Simulation summary

Compound & Symmetry & Functional & Result \\
\hline
Cl$_8$H$_2$KTa & P-1 & r²SCAN+rVV10 & Ta quadrupolar coupling constant C$_Q$ (absolute value) 266 MHz; highest ν$_{NQR}$(Ta) 54.1 MHz; V$_{zz}$ at the H nucleus 2.17 ×10²¹ V/m²; asymmetry parameter η of the H EFG tensor 0.02; H quadrupolar coupling constant C$_Q$ (absolute value) 0.150 MHz; highest ν$_{NQR}$(H) 0.113 MHz \\
Cl$_6$GaKU & P-31c & r²SCAN+U & Ga quadrupolar coupling constant C$_Q$ (absolute value) 3.13 MHz; highest ν$_{NQR}$(Ga) 1.56 MHz; V$_{zz}$ at the Cl nucleus -3.69 ×10²¹ V/m²; asymmetry parameter η of the Cl EFG tensor 0.86; Cl quadrupolar coupling constant C$_Q$ (absolute value) 7.30 MHz; highest ν$_{NQR}$(Cl) 4.07 MHz \\
KLiS & P4/nmm & r2SCAN & Li quadrupolar coupling constant C$_Q$ (absolute value) 0.071 MHz; highest ν$_{NQR}$(Li) 0.036 MHz; V$_{zz}$ at the S nucleus 0.68 ×10²¹ V/m²; asymmetry parameter η of the S EFG tensor 0.00; S quadrupolar coupling constant C$_Q$ (absolute value) 1.14 MHz; highest ν$_{NQR}$(S) 0.572 MHz \\
C$_2$CaCoRu & I-4m2 & r2SCAN & Co quadrupolar coupling constant C$_Q$ (absolute value) 9.29 MHz; highest ν$_{NQR}$(Co) 1.99 MHz; V$_{zz}$ at the Ru nucleus 10.4 ×10²¹ V/m²; asymmetry parameter η of the Ru EFG tensor 0.00; Ru quadrupolar coupling constant C$_Q$ (absolute value) 115 MHz; highest ν$_{NQR}$(Ru) 34.6 MHz \\
Ca2MgIrO6 & C2/m & r2SCAN & Mg quadrupolar coupling constant C$_Q$ (absolute value) 1.72 MHz; highest ν$_{NQR}$(Mg) 0.476 MHz \\
In$_3$Pd$_4$Sc & I4/mmm & r2SCAN & Pd quadrupolar coupling constant C$_Q$ (absolute value) 35.8 MHz; highest ν$_{NQR}$(Pd) 10.7 MHz \\
BaF$_6$PdSr & Aea2 & r2SCAN & Sr quadrupolar coupling constant C$_Q$ (absolute value) 30.4 MHz; highest ν$_{NQR}$(Sr) 5.05 MHz \\
C$_7$H$_{16}$ClNO$_4$ & P2$_1$ & r²SCAN+rVV10 & Cl quadrupolar coupling constant C$_Q$ (absolute value) 5.84 MHz; highest ν$_{NQR}$(Cl) 3.23 MHz \\
CoIn$_{12}$La$_4$ & Im-3m & r2SCAN & Co quadrupolar coupling constant C$_Q$ (absolute value) 11.0 MHz; highest ν$_{NQR}$(Co) 2.10 MHz \\
ScMgIrPt & P4mm & r2SCAN & Mg quadrupolar coupling constant C$_Q$ (absolute value) 1.70 MHz; highest ν$_{NQR}$(Mg) 0.511 MHz \\
Mg$_2$ScZr & P4/mmm & r2SCAN & Mg quadrupolar coupling constant C$_Q$ (absolute value) 0.292 MHz; highest ν$_{NQR}$(Mg) 0.088 MHz; V$_{zz}$ at the Zr nucleus 1.73 ×10²¹ V/m²; asymmetry parameter η of the Zr EFG tensor 0.00; Zr quadrupolar coupling constant C$_Q$ (absolute value) 7.37 MHz; highest ν$_{NQR}$(Zr) 2.21 MHz \\
ordered Cs$_{0.5}$Rb$_{0.5}$SnCl$_3$ & C2/c & r²SCAN+rVV10 & Rb quadrupolar coupling constant C$_Q$ (absolute value) 5.97 MHz; highest ν$_{NQR}$(Rb) 3.00 MHz; V$_{zz}$ at the Sn nucleus -16.7 ×10²¹ V/m²; asymmetry parameter η of the Sn EFG tensor 0.09 \\
CoLaN$_4$Zr$_2$ & Cmcm & r2SCAN & Co quadrupolar coupling constant C$_Q$ (absolute value) 53.1 MHz; highest ν$_{NQR}$(Co) 11.3 MHz; V$_{zz}$ at the Zr nucleus -3.26 ×10²¹ V/m²; asymmetry parameter η of the Zr EFG tensor 0.91; Zr quadrupolar coupling constant C$_Q$ (absolute value) 13.9 MHz; highest ν$_{NQR}$(Zr) 3.72 MHz \\
Cu(C$_3$H$_4$O$_3$N)$_2$·2H$_2$O & P-1 & r²SCAN+rVV10 & Cu quadrupolar coupling constant C$_Q$ (absolute value) 84.6 MHz; highest ν$_{NQR}$(Cu) 42.9 MHz \\
BaGaPt$_2$ & R-3m & r2SCAN & Ga quadrupolar coupling constant C$_Q$ (absolute value) 41.9 MHz; highest ν$_{NQR}$(Ga) 21.0 MHz \\
Ni2PtSb & P4/mmm & r2SCAN & Sb quadrupolar coupling constant C$_Q$ (absolute value) 34.0 MHz; highest ν$_{NQR}$(Sb) 10.1 MHz \\